1. wulfenite (PbMoO4) (I41/a): r²SCAN calculated EP at the smallest direct gap 2.29 eV
2. SrSn3S4 (Pm): r²SCAN calculated EP at the smallest direct gap 1.76 eV
3. rhombohedral Al4As4CdSe (R3m, no. 160): r²SCAN+rVV10 calculated EP at the smallest direct gap 7.25 eV